{"compound": "zinc-blende GaP", "system": "(3 3 1) slab", "experiment": "GaP (zinc-blende, F-43m): surface energy = 1.9 J/m² ((110) face)", "method": "r2SCAN+rVV10", "remark": "may be polar", "surface energy [J/m^2]": 1.38}
{"compound": "monoclinic Bi2Si2O7", "space_group": "C2/m", "system": "external pressure of 12 GPa", "method": "r2SCAN+D3(BJ)-ATM", "static k value": 15.9}